According to r2SCAN+rVV10, PbAcAgS3 (P21/m) has an electrons per atom (filled shells, Ag 4d) of 9.8, a band centre from the valence band top (filled shells, Ag 4d) of -3.47 eV, an electrons per atom (filled shells, Pb 6s) of 1.9, a band centre from the valence band top (filled shells, Pb 6s) of -6.60 eV, an electrons per atom (filled shells, Pb 6p) of 1.5 and an electrons per atom (filled shells, Ac 6d) of 1.8.

At the r2SCAN+rVV10 level, Sr6Sn2ON (No. 225) shows an electrons per atom (filled shells, Sn 5s) of 1.7, a band centre from the Fermi level (filled shells, Sn 5s) of -6.15 eV, an electrons per atom (filled shells, Sn 5p) of 4.2, a band centre from the Fermi level (filled shells, Sn 5p) of -0.65 eV, an electrons per atom (filled shells, O 2p) of 5.4 and a band centre from the Fermi level (filled shells, O 2p) of -3.20 eV.

According to r2SCAN, TaNiAu2 (No. 99) has an electrons per atom (filled shells, Ta 5d) of 4.1, a band centre from the Fermi level (filled shells, Ta 5d) of -2.69 eV, an electrons per atom (filled shells, Ni 3d) of 8.8, a band centre from the Fermi level (filled shells, Ni 3d) of -1.90 eV, an electrons per atom (filled shells, Au 5d) of 9.7 and a band centre from the Fermi level (filled shells, Au 5d) of -4.79 eV.

At the r2SCAN+U level, LiUSiO5 (No. 15) shows an electrons per atom (filled shells, U 6d) of 1.6, a band centre from the valence band top (filled shells, U 6d) of -4.02 eV, an electrons per atom (filled shells, U 5f) of 2.5, a band centre from the valence band top (filled shells, U 5f) of -1.56 eV, an electrons per atom (filled shells, Si 3p) of 0.8 and a band centre from the valence band top (filled shells, Si 3p) of -4.62 eV.

At the r2SCAN level, Zr2ON2 (No. 1) shows an electrons per atom (filled shells, Zr 4d) of 1.9, a band centre from the valence band top (filled shells, Zr 4d) of -3.20 eV, an electrons per atom (filled shells, O 2p) of 4.9, a band centre from the valence band top (filled shells, O 2p) of -3.97 eV, an electrons per atom (filled shells, N 2p) of 4.2 and a band centre from the valence band top (filled shells, N 2p) of -2.10 eV.

According to r2SCAN, Ag3OsBr2F6 (No. 12) has an electrons per atom (filled shells, Ag 4d) of 9.9, a band centre from the valence band top (filled shells, Ag 4d) of -2.03 eV, an electrons per atom (filled shells, Os 5d) of 5.0, a band centre from the valence band top (filled shells, Os 5d) of -5.27 eV, an electrons per atom (filled shells, Br 4p) of 5.5 and a band centre from the valence band top (filled shells, Br 4p) of -2.57 eV.

At the r2SCAN level, NbPdGa (No. 107) shows an electrons per atom (filled shells, Nb 4d) of 4.3, a band centre from the Fermi level (filled shells, Nb 4d) of -2.34 eV, an electrons per atom (filled shells, Pd 4d) of 9.2, a band centre from the Fermi level (filled shells, Pd 4d) of -3.81 eV, an electrons per atom (filled shells, Ga 4s) of 1.0 and a band centre from the Fermi level (filled shells, Ga 4s) of -7.52 eV.

According to r2SCAN+U, YMn4Am3O12 (No. 6) has an electrons per atom (filled shells, Am 5f) of 6.2, a band centre from the Fermi level (filled shells, Am 5f) of -0.83 eV, an electrons per atom (filled shells, O 2p) of 4.9 and a band centre from the Fermi level (filled shells, O 2p) of -4.23 eV.

At the r2SCAN+U level, Sr2Cu(PO4)2 (No. 12) shows an electrons per atom (filled shells, Cu 3d) of 9.2, a band centre from the valence band top (filled shells, Cu 3d) of -3.33 eV, an electrons per atom (filled shells, P 3p) of 1.0, a band centre from the valence band top (filled shells, P 3p) of -4.85 eV, an electrons per atom (filled shells, O 2p) of 5.1 and a band centre from the valence band top (filled shells, O 2p) of -2.66 eV.

At the r2SCAN+rVV10 level, La5Ge2Sb2 (No. 64) shows an electrons per atom (filled shells, La 5d) of 2.0, an electrons per atom (filled shells, La 4f) of 0.1, a band centre from the Fermi level (filled shells, La 4f) of -1.56 eV, an electrons per atom (filled shells, Ge 4s) of 1.4, a band centre from the Fermi level (filled shells, Ge 4s) of -7.87 eV and an electrons per atom (filled shells, Ge 4p) of 2.9.

According to r2SCAN, Sc2Pd9Bi (No. 123) has an electrons per atom (filled shells, Sc 3d) of 1.7, a band centre from the Fermi level (filled shells, Sc 3d) of -2.68 eV, an electrons per atom (filled shells, Pd 4d) of 9.3, a band centre from the Fermi level (filled shells, Pd 4d) of -2.80 eV, an electrons per atom (filled shells, Bi 6s) of 1.7 and a band centre from the Fermi level (filled shells, Bi 6s) of -11.34 eV.

According to r2SCAN, Zr5GeBi3 (No. 193) has an electrons per atom (filled shells, Zr 4d) of 3.3, a band centre from the Fermi level (filled shells, Zr 4d) of -2.31 eV, an electrons per atom (filled shells, Ge 4s) of 1.3, a band centre from the Fermi level (filled shells, Ge 4s) of -9.42 eV, an electrons per atom (filled shells, Ge 4p) of 2.9 and a band centre from the Fermi level (filled shells, Ge 4p) of -3.36 eV.